CaF2-type CoSi2; GFN1-xTB (tight binding); unit cell volume 164.1 Å³; number of atoms in the cell 12
Ca3MgSn12 (space group P4/mmm); r2SCAN meta-GGA; unit cell volume (Z = 1) 421.4 Å³
KZn(CO3)F (space group P-6c2); r2SCAN meta-GGA; unit cell volume 181.3 Å³; number of formula units Z 2
cotunnite-type CaF2; GGA-PBE; unit cell volume (Z = 4) 155.2 Å³
Ag16Cd7RhGe8Te8Se24 (space group P1); r²SCAN+rVV10; unit cell volume (Z = 1) 1718 Å³
Cd4SeSPo2 (space group Aem2); GGA-PBEsol; unit cell volume (32 atoms) 1003 Å³
LuB (space group Cmcm); GGA-PBE; unit cell volume (8 atoms) 132.8 Å³
LiErW2O8 (space group P2/c); r2SCAN meta-GGA; unit cell volume 287.0 Å³; number of formula units Z 2
Zr3SSe4Te (space group P3m1); PBE+D3(BJ); unit cell volume 220.8 Å³; number of formula units Z 1
Zr3C (space group P6322); GGA-PBEsol; unit cell volume 148.4 Å³; number of formula units Z 2
BaCa3Si8 (space group R32); GGA-PBEsol; unit cell volume (hexagonal axes) 789.8 Å³; number of formula units Z 3
rhombohedral BiFeO3 (space group R3c); PBE+U; unit cell volume (hexagonal axes, 30 atoms) 388.5 Å³; volume per atom 12.95 Å³
Al8P5Sb3 (space group Amm2); GGA-PBEsol; unit cell volume 748.4 Å³; number of atoms in the cell 32
SnGe7Si2 (space group R3m); PET-MAD-S 1.6 (machine-learned potential); unit cell volume (hexagonal axes) 704.7 Å³; number of formula units Z 3
rocksalt LuBi (space group Fm-3m); PET-OMAD-S (machine-learned potential); unit cell volume (Z = 4) 238.6 Å³
Ba2MgP2 (space group Cmc21); HSE06 hybrid DFT; unit cell volume 608.6 Å³; number of formula units Z 4
SrW5Si (space group I4/mmm); r2SCAN meta-GGA; unit cell volume 533.4 Å³; number of atoms in the cell 28
Nb7MoC4 (space group P3m1); HSE06 hybrid DFT; unit cell volume 164.1 Å³; number of formula units Z 1
Pd6AgAu3Sn2 (space group Cm); r2SCAN meta-GGA; unit cell volume (24 atoms) 397.9 Å³
Cd3MgS3Se (space group P3m1); DFT-LDA; unit cell volume 192.5 Å³; number of formula units Z 1; volume per atom 24.06 Å³
WMoSe4 (space group Cm); r²SCAN+D3(BJ); unit cell volume 246.2 Å³; number of formula units Z 2
Ba3Nb4O12 (space group I4/mmm); r2SCAN meta-GGA; unit cell volume 531.2 Å³; number of formula units Z 2
Sr2HfTiO6 (space group P4/mcc); SevenNet-l3i5 (machine-learned potential); unit cell volume 262.3 Å³; number of atoms in the cell 20
CuAl5 (space group I4/mcm); r2SCAN meta-GGA; unit cell volume 386.6 Å³; number of formula units Z 4
ScMgAg (space group P4/nmm); r2SCAN meta-GGA; unit cell volume (Z = 2) 122.9 Å³; volume per atom 20.49 Å³
NaAu3Se2 (space group C2/m); r2SCAN meta-GGA; unit cell volume (24 atoms) 610.8 Å³
NaRh2OsO6 (space group C2/m); r2SCAN meta-GGA; unit cell volume 266.6 Å³; number of formula units Z 2
perovskite KCuF3 (space group I4/mcm); vdW-DF3-opt2; unit cell volume (20 atoms) 265.2 Å³
ZrSn2Se6 (space group P-31m); rVV10 (remark: doubtful: it relaxed to a cell whose proportions differ from the given one's by over 8%); unit cell volume (9 atoms) 243.1 Å³
Sc8PdZn2 (space group C2/m); r2SCAN meta-GGA; unit cell volume (22 atoms) 467.5 Å³; volume per atom 21.25 Å³
MgTi3Co4 (space group R-3m); r2SCAN meta-GGA; unit cell volume (hexagonal axes) 317.3 Å³; number of formula units Z 3
PdCu4In (space group Cmmm); vdW-DF2; unit cell volume (Z = 2) 189.5 Å³